Computed values

[PBEsol] N2 Ta1 Zr1 (P6̄m2): bulk elastic modulus = 309 GPa
[PBEsol] Bi3 Mg6 Sb1 (Cm): formation energy = -0.27 eV per atom
[r2SCAN] LiSiBO4 (I-4): calculated density = 2.78 g/cm3, cohesive energy = 6.11 eV per atom
[r2SCAN+rVV10] TlYP2Se6 (P21): net spin moment = 0.00 μ_B/atom